Simulation summary

K2MgPuO6 (space group Fm-3m)
functional: r2SCAN
mean Bader basin volume V_Bader of K: 16.7 Å³
mean Bader basin volume V_Bader of Mg: 4.9 Å³
mean Bader basin volume V_Bader of Pu: 12.2 Å³
mean Bader basin volume V_Bader of O: 14.2 Å³